crystal & space group & theory & remark & result \\
\hline
Ni5S5O3 & Cm & HSEsol & - & volume of the conventional unit cell (Z = 2) 326.6 Å³; volume per atom 12.56 Å³ \\
Ga2AlN3 & I-4m2 & GGA-PBEsol & - & volume of the conventional unit cell (Z = 2) 132.8 Å³ \\
trigonal MnZnSeS & P3m1, trigonal & MACE-MPA-0 (machine-learned potential) & - & volume of the conventional unit cell (16 atoms) 369.9 Å³ \\
rhombohedral rhodium hydride RhH$_{2}$ & R$\bar{3}$m, rhombohedral & r²SCAN & - & volume of the conventional unit cell (hexagonal axes) 124.7 Å³; number of formula units Z 6 \\
monoclinic barium lead iodide Ba$_{3}$PbI$_{2}$ & C2/c, monoclinic & r²SCAN+rVV10 & - & volume of the conventional unit cell (Z = 4) 1086 Å³; volume per atom 45.27 Å³ \\
rhombohedral AlBa$_{3}$GeF$_{5}$ & R$\bar{3}$m, rhombohedral & r²SCAN & - & volume of the conventional unit cell (hexagonal axes) 1266 Å³; number of atoms in the cell 60 \\
rhombohedral tungsten nitride W$_{3}$N$_{2}$ & R$\bar{3}$m, rhombohedral & r²SCAN & - & volume of the conventional unit cell (hexagonal axes) 170.1 Å³; number of atoms in the cell 15 \\
trigonal Hf$_{4}$Si$_{2}$CN & P$\bar{3}$m1, trigonal & HSE06 & - & volume of the conventional unit cell 120.7 Å³; number of formula units Z 1 \\
tetragonal In$_{2}$GeSe & I$\bar{4}$2d, tetragonal & r²SCAN & - & volume of the conventional unit cell (Z = 4) 474.1 Å³ \\
monoclinic Ni$_{4}$SiGe$_{3}$ & Pm, monoclinic & GGA-PBE & - & volume of the conventional unit cell (8 atoms) 106.9 Å³; volume per atom 13.36 Å³ \\
VSn & P6/mmm & SevenNet-l3i5 (machine-learned potential) & - & volume of the conventional unit cell 119.4 Å³; number of atoms in the cell 6 \\
Heusler Ga$_{2}$RhLi & - & PET-OMAD-S (machine-learned potential) & - & volume of the conventional unit cell 214.3 Å³; number of atoms in the cell 16 \\
orthorhombic potassium tin oxide K$_{2}$SnO$_{2}$ & P2$_{1}$2$_{1}$2$_{1}$, orthorhombic & r²SCAN & - & volume of the conventional unit cell 435.0 Å³; number of formula units Z 4 \\
orthorhombic Ta$_{2}$Mn$_{2}$Ir$_{3}$Rh intermetallic & Fmmm, orthorhombic & HSE06 & doubtful: it relaxed to a cell whose proportions differ from the given one's by over 8% & volume of the conventional unit cell (Z = 4) 480.2 Å³ \\
WRu2Ir & P4/mmm & r²SCAN & - & volume of the conventional unit cell (4 atoms) 56.78 Å³; volume per atom 14.19 Å³ \\
Ti4IrAu & P4/mmm & HISS & - & volume of the conventional unit cell (Z = 1) 95.59 Å³ \\
monoclinic strontium selenide SrSe$_{2}$ & C2/c, monoclinic & HSE06 & - & volume of the conventional unit cell (Z = 4) 353.4 Å³ \\
NiCo3Ge3Si & R3 & HSE12s & - & volume of the conventional unit cell (hexagonal axes) 275.6 Å³; number of atoms in the cell 24; volume per atom 11.48 Å³ \\
CdCoS2 & R3m & PET-OMat-S (machine-learned potential) & - & volume of the conventional unit cell (hexagonal axes) 261.5 Å³; number of formula units Z 3; volume per atom 21.79 Å³ \\
monoclinic Ir$_{4}$Ta$_{2}$ScYSb$_{2}$P$_{2}$ & Pm, monoclinic & GGA-PBEsol & - & volume of the conventional unit cell 229.1 Å³; number of formula units Z 1; volume per atom 19.09 Å³ \\
hexagonal Ca$_{3}$Zn intermetallic & P$\bar{6}$m2, hexagonal & MACE-MPA-0 (machine-learned potential) & - & volume of the conventional unit cell 143.7 Å³; number of formula units Z 1 \\
hexagonal tungsten antimonide WSb & P6$_{3}$/mmc, hexagonal & MACE-MPA-0 (machine-learned potential) & - & volume of the conventional unit cell (4 atoms) 86.13 Å³ \\
Hg3PbTe4 & Pm-3m & MS2 & - & volume of the conventional unit cell 228.5 Å³; number of atoms in the cell 8 \\
tetragonal BaLi$_{2}$SbP & I4mm, tetragonal & GGA-PBEsol & - & volume of the conventional unit cell 227.1 Å³; number of atoms in the cell 10 \\
tetragonal zirconium vanadium nickel silicide ZrVNiSi$_{2}$ & I$\bar{4}$m2, tetragonal & SevenNet-0 (machine-learned potential) & - & volume of the conventional unit cell 148.0 Å³; number of atoms in the cell 10 \\
Ti3C2Si & P63/mmc & GGA-PBEsol & - & volume of the conventional unit cell 140.9 Å³; number of formula units Z 2 \\
monoclinic barium strontium chromium oxide BaSrCrO$_{4}$ & P2$_{1}$/m, monoclinic & HSE06 & - & volume of the conventional unit cell (14 atoms) 239.4 Å³ \\
monoclinic thallium mercury sulfide Tl$_{2}$Hg$_{3}$S$_{4}$ & C2/c, monoclinic & r²SCAN+rVV10 & - & volume of the conventional unit cell 915.5 Å³; number of atoms in the cell 36 \\
monoclinic PbGeSi$_{4}$N$_{8}$ & Pm, monoclinic & GFN1-xTB (tight binding) & - & volume of the conventional unit cell 177.4 Å³; number of formula units Z 1 \\
triclinic barium yttrium tungsten arsenide Ba$_{3}$YWAs$_{5}$ & P$\bar{1}$, triclinic & r²SCAN & - & volume of the conventional unit cell (40 atoms) 1287 Å³; volume per atom 32.17 Å³ \\
trigonal NbRuMo$_{4}$ intermetallic & P3m1, trigonal & PET-MAD-S 1.6 (machine-learned potential) & - & volume of the conventional unit cell 94.01 Å³; number of atoms in the cell 6 \\
tetragonal NiKPS$_{4}$ & P4$_{2}$/mnm, tetragonal & r²SCAN+rVV10 & - & volume of the conventional unit cell 717.6 Å³; number of atoms in the cell 28 \\